Computed values

Task: estimate the r²SCAN result for Ca<sub>4</sub>AsSbO (#107).
Answer: lowest ω<sub>opt</sub>(Γ) (< 0 if imaginary) 90.80 cm-1, average lattice thermal conductivity at 300 K 3.567 W/(m K), κ<sub>lat</sub> ⊥ c at 300 K 3.985 W/(m K), lattice thermal conductivity in the c direction at 300 K 2.732 W/(m K) and Tr(κ<sub>L</sub>)/3 at 300 K with zero isotopic mass variance 3.598 W/(m K)

Q: What does r²SCAN give for OsNdH<sub>5</sub> (#63) (remark: 4f levels left out)?
A: The E<sub>hull</sub> is 0.0 meV per atom, the mass density is 8.54 g/cm^3 and the E<sub>form</sub> (SOC) is -0.486 eV/atom.

Q: What does r²SCAN give for Ga<sub>4</sub>In<sub>5</sub> (#12)?
A: The average Bader volume per In atom is 25.1 Å^3 and the average Bader volume per Ga atom is 21.0 Å^3.

Q: What does r²SCAN give for Zn2(OH)3Cl (Pnma)?
A: The mean atomic volume is 11 Å³ per atom.

Task: estimate the r²SCAN result for IrAlZnO<sub>4</sub> (#74).
Answer: mean atomic volume 10 Å³ per atom

Task: estimate the r2SCAN+rVV10 result for Tl2MnGeSe4 (I-42m).
Answer: electron effective mass 0.42 m_0

Q: What does HSE06 give for PdNb<sub>2</sub>Te<sub>4</sub> (#12)?
A: The E<sub>form</sub> is -0.6 eV/atom.

Q: What does r2SCAN+U+rVV10 shifted to the HSE06 gap give for Fe<sub>2</sub>Ca<sub>3</sub>O<sub>5</sub>Cl<sub>2</sub> (#139)?
A: The n<sub>∞</sub> is 2.01, the high-frequency relative permittivity is 4.03, the index of refraction at 589 nm is 2.07, the zero-frequency electronic birefringence Δn(0) is 0.044, the optical anisotropy Δn (589 nm) is 0.060 and the Abbe's number is 22.

Q: What does r2SCAN+rVV10 give for the rhombohedral strontium nitride bromide (10-14)/orthorhombic antimony selenide (101) interface?
A: The work of separation per unit area is 0.66 J m-2, the shortest interfacial contact distance is 2.00 Å and the interfacial dipole energy is -3.17 eV.

Task: estimate the r²SCAN result for HgSr<sub>2</sub>F<sub>6</sub> (#71).
Answer: average net Bader charge per Sr atom 1.72 e, average net Bader charge per Hg atom 1.37 e and average net Bader charge per F atom -0.80 e

Q: What does r2SCAN+rVV10 give for AuGaTe2 (P1)?
A: The m<sub>h</sub>* at 7° from [1−11] is 0.27 m_0, the m<sub>h</sub>* at 18° from [10−1] is 0.56 m_0 and the m<sub>h</sub>* at 20° from [111] is 1.7 m_0.

Q: What does r²SCAN give for PtBaAs<sub>2</sub> (#63)?
A: The reflectivity (450 nm) is 37 %, the reflectivity (550 nm) is 43 %, the reflectivity (633 nm) is 48 % and the reflectivity (650 nm) is 49 %.

Task: estimate the r2SCAN+U result for Ba2Eu3Cu2Mn2O12 (I4/mmm).
Answer: d<sub>NN</sub>(Mn–O) 1.82 Å, d<sub>NN</sub>(Cu–O) 1.94 Å, d<sub>NN</sub>(Eu–O) 2.31 Å and d<sub>NN</sub>(Ba–O) 2.76 Å

Task: estimate the r²SCAN result for InV<sub>5</sub> (#65).
Answer: average Bader volume per V atom 13.8 Å^3 and average Bader volume per In atom 20.6 Å^3

Q: What does r²SCAN give for Pd<sub>4</sub>CaSr<sub>2</sub>Sb<sub>3</sub> (#115)?
A: The Fermi-level density of states is 0.46 per eV per atom.

Q: What does DD-RSH-CAM give for an O vacancy in monoclinic hafnia (#14) (site 4e at 0.43 0.17 0.66) (remark: further charges may be stable)?
A: The (-/2-) charge transition level above the VBM is 6.35 eV and the (-/2-) charge transition level below the CBM is 0.52 eV.

Q: What does r²SCAN give for Sn<sub>4</sub>FeCu<sub>7</sub>Se<sub>4</sub>S<sub>8</sub> (#1)?
A: The largest site-resolved magnetic moment is 3.29 Bohr magnetons, the J<sub>s</sub> is 0.00 T and the energetic preference for ferromagnetism over the lowest-lying alternative ordering is -28 meV per magnetic atom.

Task: estimate the r2SCAN+SOC result for electrons in Cs2PoBr6 (Fm-3m).
Answer: maximum PF/τ at 300 K 11 ×10¹⁰ W/(m K² s), maximum PF/τ at 600 K 16 ×10¹⁰ W/(m K² s) and maximum PF/τ at 900 K 15 ×10¹⁰ W/(m K² s)

Q: What does r²SCAN give for AlNi<sub>4</sub>Y (#65)?
A: The phonon energy ħω below which 50% of the resistivity ρ(77 K) arises is 16 meV.

Q: What does r²SCAN give for Ti<sub>2</sub>Pt<sub>2</sub>Li<sub>2</sub>O<sub>9</sub> (#165)?
A: The E<sub>form</sub> is -2.0 eV/atom.

Task: estimate the r2SCAN+rVV10 result for PbCaBr<sub>4</sub> (#10).
Answer: hole effective mass m<sub>h</sub>* at 12° from the (001) normal 0.59 m_0, m<sub>h</sub>* (12° from a) 2.7 m_0 and b-axis hole effective mass 3.4 m_0

Task: estimate the r²SCAN result for garnet-type Ca<sub>3</sub>Ga<sub>2</sub>Ge<sub>3</sub>O<sub>12</sub>.
Answer: electron polaron coupling constant α 1.54, e⁻ polaron binding energy 114 meV, electron-polaron mass m<sub>pol</sub> 0.47 m_0, hole Fröhlich parameter α<sub>h</sub> 4.90, binding energy E<sub>pol</sub> of a hole polaron 379 meV and polaron effective mass m<sub>p</sub>* (holes) 14 m_0

Q: What does r²SCAN give for Hf5Sb (C2/m)?
A: The mean atomic volume is 22 Å³ per atom.

Task: estimate the HSE06 result for C<sub>14</sub>H<sub>28</sub>Al<sub>4</sub>B<sub>2</sub>Br<sub>14</sub>N<sub>4</sub> (#2).
Answer: calculated minimum direct energy gap 3.64 eV and bandgap calculated with spin–orbit coupling (SOC) 3.63 eV